[PBEsol against the same structure] CaB2O4 [Pbcn], compare: structure: PBEsol energy relative to the lower-energy structure in its trial report = 44 meV atom⁻¹
[PBEsol against the same structure] BaAl2Si2 [I4/mmm], compare: structure: PBEsol energy relative to the lower-energy structure in its trial report = -8 meV atom⁻¹